Simulation summary

K2InCl5 [C2]
functional: AM05
unit cell volume: 582.7 Å³
number of atoms in the cell: 16

Nb3MnC [P4/nmm]
functional: DFT (r2SCAN)
unit cell volume (Z = 6): 439.2 Å³

Sb2OSe2 [P4/nmm]
functional: DFT (LDA)
unit cell volume: 212.6 Å³
number of formula units Z: 2

TiScSbO6 [P312, trigonal]
functional: DFT (r2SCAN)
unit cell volume (9 atoms): 102.9 Å³
volume per atom: 11.43 Å³

Zn2Pt4Mg2B [I4/mmm, tetragonal]
functional: PET-OMAD-S (machine-learned potential)
unit cell volume (Z = 2): 257.3 Å³

CoIr2Zr [C2/m, monoclinic]
functional: PET-OMat-S (machine-learned potential)
unit cell volume: 118.8 Å³
number of atoms in the cell: 8

Ga4RhLa [Cmcm, orthorhombic]
functional: DFT (r2SCAN)
unit cell volume: 457.7 Å³
number of atoms in the cell: 24

Ga2ZnPt2 [P-3m1, trigonal]
functional: DFT (r2SCAN)
unit cell volume (Z = 1): 80.76 Å³
volume per atom: 16.15 Å³

BaO (barium monoxide) [F-43m, cubic]
functional: DFT (r2SCAN)
unit cell volume (Z = 4): 207.8 Å³
volume per atom: 25.97 Å³

GaSc2P [Cmcm, orthorhombic]
functional: DFT (r2SCAN)
unit cell volume: 311.4 Å³
number of atoms in the cell: 16

PdRh2Sb [I4/mmm, tetragonal]
functional: DFT (r2SCAN)
unit cell volume (Z = 2): 123.5 Å³

SrRh2P2 [I4/mmm]
functional: DFT (PBEsol)
unit cell volume (Z = 2): 178.8 Å³

Au3I2Br [C2/m, monoclinic]
functional: optB86b-vdW
unit cell volume (Z = 4): 765.4 Å³

Hg3S2Se [I-4m2, tetragonal]
functional: DFT (LDA)
unit cell volume (Z = 2): 310.9 Å³

GaPtHf [P-6m2, hexagonal]
functional: r2SCAN+SOC
unit cell volume: 50.91 Å³
number of atoms in the cell: 3

TiYGe [P4/nmm, tetragonal]
functional: DFT (r2SCAN)
unit cell volume (Z = 2): 126.0 Å³
volume per atom: 21.00 Å³